Simulation summary

BeCd3Se2Te2 in Pmm2 was studied in vdW-DF3-opt2, where its unit cell volume equals 229.2 Å³ and its number of atoms in the cell equals 8.

Cs3TaSeTe3 in R3m was studied in DFT (PBEsol), where its unit cell volume (hexagonal axes) equals 1077 Å³, its number of atoms in the cell equals 24 and its volume per atom equals 44.86 Å³.

Within r2SCAN+rVV10, Rb2Zn2Te2S in C2/m is found to have a unit cell volume (14 atoms) of 431.5 Å³.

Within HSE06+D3, hcp Ar in P63/mmc (remark: doubtful: two programs disagree under rVV10) is found to have a unit cell volume (2 atoms) of 85.07 Å³.

BNbO4 in F-43m was studied in SOGGA11, where its unit cell volume (Z = 4) equals 440.3 Å³ and its volume per atom equals 18.35 Å³.

Within DFT (r2SCAN), the Ag-Zn-Al compound Ag6Zn5Al in Cmmm is found to have a unit cell volume (24 atoms) of 373.7 Å³ and a volume per atom of 15.57 Å³.

Within hybrid DFT (HSE06), Cd2ZnSSe2 in Cmc21 is found to have a unit cell volume (Z = 4) of 616.0 Å³.

Within rev-vdW-DF2, In6Se5S in P3m1 is found to have a unit cell volume of 351.5 Å³ and a number of atoms in the cell of 12.

Sr3(AsO4)2 in R-3m was studied in hybrid DFT (HSE06), where its unit cell volume (hexagonal axes) equals 546.0 Å³, its number of formula units Z equals 3 and its volume per atom equals 14.00 Å³.

Within DFT (r2SCAN), the Ba-Al-Pb compound BaAlPb in P-6m2 is found to have a unit cell volume (3 atoms) of 101.4 Å³ and a volume per atom of 33.80 Å³.

Within rev-vdW-DF2, the vanadium sulfide VS2 in Fmm2 is found to have a unit cell volume (Z = 4) of 204.8 Å³ and a volume per atom of 17.07 Å³.

Within hybrid DFT (HSE06), BaSrAu4Ag2Zn4 in C2/m is found to have a unit cell volume of 525.4 Å³ and a number of formula units Z of 2.

Li2SrSiO4 in I-42m was studied in MS2, where its unit cell volume equals 177.5 Å³ and its number of atoms in the cell equals 16.

BaAlO(BO3) in Pnma was studied in DFT (r2SCAN), where its unit cell volume equals 332.1 Å³, its number of formula units Z equals 4 and its volume per atom equals 11.86 Å³.

Ni2N in P4/mmm was studied in DFT (r2SCAN), where its unit cell volume (Z = 1) equals 27.99 Å³.

the uranium tantalum carbide UTa4C5 in C2/m was studied in DFT (r2SCAN), where its unit cell volume equals 237.0 Å³ and its number of atoms in the cell equals 20.

AlCdInO4 in R3m was studied in DFT (PBEsol), where its unit cell volume (hexagonal axes) equals 256.6 Å³ and its number of formula units Z equals 3.

Within DFT (r2SCAN), the niobium molybdenum nitride NbMoN2 in P-3m1 is found to have a unit cell volume (4 atoms) of 41.59 Å³.

Within vdW-DF2, the platinum silicide PtSi2 in Fm-3m is found to have a unit cell volume (Z = 4) of 215.4 Å³ and a volume per atom of 17.95 Å³.

Within DFT (r2SCAN), the yttrium nickel platinum silicide Y2NiPt3Si4 in P-4m2 is found to have a unit cell volume of 166.5 Å³, a number of atoms in the cell of 10 and a volume per atom of 16.65 Å³.

Within DFT (r2SCAN), BaPbHfZrO6 in Pmmm is found to have a unit cell volume of 144.9 Å³, a number of formula units Z of 1 and a volume per atom of 14.49 Å³.

Within DFT (LDA), the Rh-Ga compound Rh3Ga in P63/mmc is found to have a unit cell volume of 106.5 Å³ and a number of atoms in the cell of 8.

Within DFT (PBEsol), the tungsten germanide WGe2 in I4/mmm is found to have a unit cell volume (6 atoms) of 89.49 Å³.

BaAlGaO3H2 in P-62c was studied in SevenNet-0 (machine-learned potential), where its unit cell volume (Z = 2) equals 213.9 Å³ and its volume per atom equals 13.37 Å³.

Within DFT (r2SCAN), the Y-Pt-Ga compound YPt2Ga2 in P4/nmm is found to have a unit cell volume (Z = 2) of 182.5 Å³.

Within PET-OMAD-S (machine-learned potential), the lithium gold germanide Li2AuGe in F-43m is found to have a unit cell volume of 231.5 Å³ and a number of atoms in the cell of 16.

the strontium tin vanadium oxide Sr4Sn3VO12 in P21/c was studied in r2SCAN+U, where its unit cell volume (Z = 2) equals 512.8 Å³ and its volume per atom equals 12.82 Å³.

the thorium rhodium silicide ThRh2Si2 in I4/mmm was studied in DFT (r2SCAN), where its unit cell volume (10 atoms) equals 170.5 Å³.

the Mn-Co-Al compound Mn2CoAl in P4mm was studied in SevenNet-l3i5 (machine-learned potential), where its unit cell volume equals 45.99 Å³ and its number of atoms in the cell equals 4.

Within PET-OMat-S (machine-learned potential), ordered MgTe0.75Se0.25 in P63mc is found to have a unit cell volume of 519.7 Å³, a number of atoms in the cell of 16 and a volume per atom of 32.48 Å³.

Within revTPSS, GeSi2 in Imma is found to have a unit cell volume (12 atoms) of 252.3 Å³.

Within DFT (PBEsol), V10CuAg in C2/m is found to have a unit cell volume (Z = 2) of 315.3 Å³ and a volume per atom of 13.14 Å³.